DFT results

compound, symmetry, method, result, experimental value
F7Sb2, P21/m, r2SCAN+rVV10, electron mass parallel to the b-axis 1.8 m_0; electron effective mass m_e* at 16° from c 2.5 m_0; effective mass of conduction electrons along a direction inclined 16° to the reciprocal lattice vector a* 5.8 m_0, -
AlB3F2O6Sr, P21/c, DFT-r2SCAN, electron effective mass m_e* at 10° from c 0.48 m_0; electron mass parallel to the b-axis 0.62 m_0; effective mass of conduction electrons along a direction inclined 10° to the reciprocal lattice vector a* 0.69 m_0, -
Mn3PaO6, P1, r2SCAN+U, effective mass of electrons along the crystallographic c axis 1.9 m_0; electron effective mass along a direction 2° from [100] 12 m_0, -
Fe2Ge3, P-4c2, DFT-r2SCAN, m_e* (∥ ab) 0.60 m_0; effective mass of electrons along the crystallographic c axis 2.1 m_0, -
Ca6Se5Te, C2/m, r2SCAN+rVV10, electron effective mass along an axis tilted 6 degrees from [10−1] 0.39 m_0; electron effective mass perpendicular to that direction 0.40 m_0, -
O2Si, C2/m, DFT-r2SCAN, effective mass of electrons along the crystallographic c axis 0.60 m_0; electron effective mass perpendicular to the bc plane 0.69 m_0; electron mass parallel to the b-axis 0.79 m_0, "O2Si (amorphous): electron mass = 0.5 m_e (film, tunnelling effective mass, thermally grown thin oxide, Fowler-Nordheim tunnelling)"
F6FeGaLi, P42nm, r2SCAN+U, m_e* (∥ ab) 0.61 m_0; effective mass of electrons along the crystallographic c axis 0.56 m_0, -
Ba2MoN3, P-1, DFT-r2SCAN, electron effective mass along an axis tilted 16 degrees from [011] 0.71 m_0; electron effective mass along an axis tilted 25 degrees from [11−1] 0.77 m_0; electron effective mass along an axis tilted 13 degrees from [1−11] 0.86 m_0, -
Br7Cs2InSn2, I4/mmm, r2SCAN+rVV10, m_e* (∥ ab) 0.18 m_0; effective mass of electrons along the crystallographic c axis 10 m_0, -
AlS4ScZn, Imma, DFT-r2SCAN, electron mass parallel to the b-axis 0.29 m_0; effective mass of electrons along the crystallographic c axis 0.47 m_0; effective electron mass in the a direction 0.55 m_0, -
CeH5Pt, Imm2, DFT-r2SCAN, effective electron mass in the a direction 0.55 m_0; electron mass parallel to the b-axis 0.63 m_0; effective mass of electrons along the crystallographic c axis 2.0 m_0, -
FO4PZr, C2/c, DFT-r2SCAN, electron effective mass at 16° from c* 1.4 m_0; electron effective mass along a direction 16° from [100] 1.7 m_0; electron mass parallel to the b-axis 11 m_0, -